Crystal & Symmetry & Functional & Result \\
\hline
Au₄Ga₄Mg₃ & Immm, #71 & r2SCAN meta-GGA & resistivity–mean free path product along the worst axis 16.1 ×10⁻¹⁶ Ω m² \\
Pu2RhCu3 & R-3m & r2SCAN meta-GGA & resistivity–mean free path product along the worst axis 26.3 ×10⁻¹⁶ Ω m² \\
Sr3IrGe3 & Cmcm & r2SCAN meta-GGA & resistivity–mean free path product along the worst axis 132 ×10⁻¹⁶ Ω m² \\
Mg6Ir & Cmcm & r2SCAN meta-GGA & resistivity–mean free path product along the worst axis 20.8 ×10⁻¹⁶ Ω m² \\
Ca₂Pt₃Zn & R3̄m, #166 & r2SCAN meta-GGA & resistivity–mean free path product along the worst axis 22.9 ×10⁻¹⁶ Ω m² \\
La2Pt3Zn & Fmmm & r2SCAN meta-GGA & resistivity–mean free path product along the worst axis 24.1 ×10⁻¹⁶ Ω m² \\
CaPd₄Zn₂ & Fmmm, #69 & r2SCAN meta-GGA & resistivity–mean free path product along the worst axis 21.0 ×10⁻¹⁶ Ω m² \\
In₅La₂Zn₃ & Ibam, #72 & r2SCAN meta-GGA & resistivity–mean free path product along the worst axis 36.2 ×10⁻¹⁶ Ω m² \\
CaHf₄Pd₅ & P4/mmm, #123 & r2SCAN meta-GGA & resistivity–mean free path product along the worst axis 16.2 ×10⁻¹⁶ Ω m² \\
BaNiSr₃ & Pmn2₁, #31 & r²SCAN+rVV10 & resistivity–mean free path product along the worst axis 73.3 ×10⁻¹⁶ Ω m²; spin polarisation of the current -30 % \\
Sr3Pd3Ga8 & Immm & r2SCAN meta-GGA & resistivity–mean free path product along the worst axis 32.3 ×10⁻¹⁶ Ω m² \\
Ti2CoB2 & Cmmm & r2SCAN meta-GGA & resistivity–mean free path product along the worst axis 26.4 ×10⁻¹⁶ Ω m²; spin polarisation of the current 41 % \\